First-principles data

Ho2ReC2 (space group Pnma) by r2SCAN → ε_2 at 0.5 eV excluding the intraband (Drude) term 25, ε_2 at 0.75 eV excluding the intraband (Drude) term 20, ε_2 at 1 eV excluding the intraband (Drude) term 16, ε_2 at 1.25 eV excluding the intraband (Drude) term 15, ε_2 at 1.5 eV excluding the intraband (Drude) term 19, ε_2 at 2 eV excluding the intraband (Drude) term 14
Na8Ga2O7 (space group P2_1/c), sodium-on-gallium antisite, at (0.19, 0.72, 0.15), Wyckoff 4e, for the growth condition that minimizes the defect's E_f by r²SCAN with HSE06 band edges (remark: further charges may be stable) → defect formation energy ΔH_D,q (q = 0, E_F = E_V) 2.01 eV, defect formation energy ΔH_D,q (q = -1, E_F = E_V) 3.41 eV, defect formation energy ΔH_D,q (q = -2, E_F = E_V) 5.76 eV
Tl2HgUI6 (space group P1) by r²SCAN+U → width of the fully spin-polarized energy window below the VBM 0.09 eV, absolute difference between majority- and minority-spin CBM energies 1.11 eV
Ti5Co4Cu (space group P4/mmm), (110) surface, 4.1 Å film by PBEsol → magnetic moment per atom 0.00 μB/atom
Pt12Zn3Ge (space group P4/mmm) by r2SCAN → 5d orbital population per Pt atom (occupied states) 9.0, E_F-referenced center of mass of the occupied Pt 5d partial DOS -3.38 eV, 3d orbital population per Zn atom (occupied states) 10, E_F-referenced center of mass of the occupied Zn 3d partial DOS -7.07 eV, 4s orbital population per Ge atom (occupied states) 1.6, E_F-referenced center of mass of the occupied Ge 4s partial DOS -8.57 eV
C13H10ClN3OS (space group P-1) by r²SCAN+rVV10 → mean C Bader volume 9.6 Å³, mean H Bader volume 5.6 Å³, mean O Bader volume 19.0 Å³, mean N Bader volume 13.5 Å³, mean S Bader volume 30.7 Å³, mean Cl Bader volume 29.7 Å³
Ag2CdSiSeS3 (space group Cm) by r2SCAN → powder d_eff 8.88 pm/V, maximum second-order NLO coefficient d for co-polarized fundamental and SH waves 19.6 pm/V, Miller δ 0.064 pm/V
Cu2ZnAl (space group Pmm2) by r2SCAN (remark: metallic, and in good metals electrons carry most of the heat) → Pugh ratio (K/G) 2.27, P-wave velocity V_P 5.45 km/s, S-wave velocity V_S 2.87 km/s, average speed of sound 3.21 km/s, T_D 410 K, minimum lattice thermal conductivity κ_min 1.1 W/m·K
ScCuAl (space group P-62m) by r2SCAN → elastic stiffness C11 183 GPa, elastic stiffness C12 43.7 GPa, elastic stiffness C13 96.9 GPa, elastic stiffness C33 109 GPa, elastic stiffness C44 95.6 GPa
YbNi2As2 (space group I4/mmm), biaxial ε_∥ = -1%, (100) plane by HSE06 → calculated band gap E_g 0.00 eV
L11 NiCu (space group R-3m) by r2SCAN → Ni 3d projected DOS at the Fermi level (states/eV per Ni atom) 0.86, Cu 3d projected DOS at the Fermi level (states/eV per Cu atom) 0.11
ZnSc2In (space group Cmcm) by PET-OMAD-S (machine-learned potential) → lowest q = 0 optical phonon frequency ν_opt (minus sign if imaginary) 52.23 cm⁻¹
Tl2Sc2USe6 (space group C2/m) by HSE06 → calculated band gap E_g 1.74 eV
KCuAlF6 (space group Pnma) by HSE06 → calculated band gap E_g 4.75 eV
AgCuSb (space group F-43m), biaxial ε_∥ = -3%, (001) plane by r2SCAN → lowest q = 0 optical phonon frequency ν_opt (minus sign if imaginary) 90.84 cm⁻¹
La(SeO3)F (space group P2_1/c) by r2SCAN → mean atoms-in-molecules (AIM) charge on La 2.32 e, mean atoms-in-molecules (AIM) charge on Se 2.09 e, mean atoms-in-molecules (AIM) charge on O -1.20 e, mean atoms-in-molecules (AIM) charge on F -0.80 e